DFT results

AlGa3As2Sb2 (R3m), +1% uniaxial deformation along [1-100]; HSE06; calculated bandgap 0.19 eV
TiZrCa2N4 (P2/m), under 4 GPa pressure; HSE06; calculated bandgap 1.02 eV